Calculated properties

We ran r²SCAN+rVV10 on CsSeS (space group C2/c) and found that its magnetic moment is 0.00 μB/formula unit. When Ba3Sr2In2 (space group R-3m) is calculated with r2SCAN, the total magnetic moment per formula unit is 0.19 μB. When Ti2ZrMoSeS7 (space group Cm) is calculated with rVV10 (remark: another spin order may be lower), the net moment m per formula unit is 1.76 Bohr magnetons. We ran r2SCAN on Hf2Fe5B4 (space group Fmmm) and found that its net moment per formula unit is 2.9 μB. When Cs2CuInCl6 (space group P-3m1) is calculated with r²SCAN+rVV10, the net moment per formula unit is 0.00 μB. When Co2FePd (space group P4/nmm) is calculated with PBEsol (remark: another spin order may be lower), the magnetic moment is 6.44 μB per formula unit. When NaRuO3 (space group P21/m) is calculated with PBEsol (remark: another spin order may be lower), the total magnetic moment per formula unit is 0.99 μB. When Al3V2As3 (space group R32) is calculated with PBEsol (remark: another spin order may be lower), the net magnetic moment is 2.26 μB/formula unit. We ran r2SCAN on SrNiGa6 (space group P4/mmm) and found that its net magnetic moment is 0.00 μB/formula unit. We ran r²SCAN+rVV10 on Sr3Te2Br2 (space group I213) and found that its total magnetic moment per formula unit is 0.00 μB. When Zr2Fe2Ge2C (space group C2/m) is calculated with r2SCAN, the total spin moment per formula unit is 0.00 μB. We ran LDA on WMo2Cr (space group F-43m) (remark: doubtful) and found that its magnetic moment is 0.18 μB per formula unit. When Sr2NbRuO6 (space group P4/mbm) is calculated with LDA, the total spin moment is 0.88 μB/formula unit. When Pt2NiGa (space group I4/mmm) is calculated with PBEsol, the magnetic moment is 0.40 μB/formula unit. We ran r2SCAN on CuCo5Se8 (space group F-43m) and found that its total magnetic moment per formula unit is 2.01 μB. When Ag8Ga7SbTe8S8 (space group P1) is calculated with HSEsol, the magnetic moment is 0.00 μB/formula unit. We ran r2SCAN on AlSi2O5F (space group P1) and found that its net moment m per formula unit is 0.00 Bohr magnetons. When Ca3Zn2Ge3 (space group Cmcm) is calculated with r2SCAN, the net moment m per formula unit is 0.00 Bohr magnetons. When CdZn4Se4S (space group I-4) is calculated with r²SCAN+rVV10, the total magnetic moment per formula unit is 0.00 μB. We ran r²SCAN+SOC on B2 TiCo (space group Pm-3m) and found that its total magnetic moment is 0.86 μB/formula unit. We ran PBEsol on Pd2Ni3 (space group R-3m) (remark: other calculations of this phase find no net moment) and found that its total spin moment is 2.63 μB per formula unit. We ran r²SCAN+rVV10 on PdTcCl6 (space group P-1) and found that its net moment per formula unit is 0.00 μB. When IrPtSnSb (space group P3m1) is calculated with r2SCAN, the magnetic moment is 0.00 μB per formula unit. We ran r²SCAN+U on NiPtIrO6 (space group P-31c) and found that its total spin moment is 1.00 μB per formula unit.